First-principles data

Pt4Cu5Ag (space group Pmmm) / r2SCAN meta-GGA / cell volume V (10 atoms) 136.5 Å³
CeO (cerium monoxide) (space group R3m) / DFT (PBEsol) (remark: not the ground state) / cell volume V (hexagonal axes) 119.0 Å³ / number of formula units Z 3
hexagonal cadmium telluride (space group P63mc) / PBE+D3(BJ) / cell volume V 138.6 Å³ / number of atoms in the cell 4
Ga2Al2As2PSb (space group P2) / r²SCAN+SOC / cell volume V 189.4 Å³ / number of formula units Z 1 / volume per atom 23.67 Å³
Cd3HgSe4 (space group R3m) / Stillinger-Weber (force field) / cell volume V (hexagonal axes) 667.2 Å³ / number of formula units Z 3
Tl3Cr4O12 (space group R3) / r²SCAN+U / cell volume V (hexagonal axes, 57 atoms) 926.8 Å³
Al2VAsO8 (space group F-43m) / MACE-MPA-0 (machine-learned potential) / cell volume V (48 atoms) 537.4 Å³
YScMg4Zn2 (space group P-4m2) / r2SCAN meta-GGA / cell volume V (8 atoms) 165.1 Å³ / volume per atom 20.64 Å³
K2Tl4O7 (space group P-31m) / r2SCAN meta-GGA / cell volume V 218.1 Å³ / number of atoms in the cell 13
weberite manganese pyroantimonate / r²SCAN+U / cell volume V (Z = 6) 787.4 Å³
Cu10InSn (space group C2/m) / r2SCAN meta-GGA / cell volume V 314.1 Å³ / number of formula units Z 2 / volume per atom 13.09 Å³
KInOS (space group Pmm2) / MACE-MPA-0 (machine-learned potential) / cell volume V 98.83 Å³ / number of formula units Z 1
VCoSi (space group F-43m) / DFT (PBEsol) / cell volume V 154.2 Å³ / number of formula units Z 4
NbGa (space group Pnma) / r2SCAN meta-GGA / cell volume V 132.3 Å³ / number of atoms in the cell 8 / volume per atom 16.54 Å³
C12H8AgN2O4 (space group P21/c) / r²SCAN+rVV10 / cell volume V 533.5 Å³ / number of atoms in the cell 54
Co2PdPt4 (space group I4mm) / DFT (PBEsol) / cell volume V (Z = 2) 193.1 Å³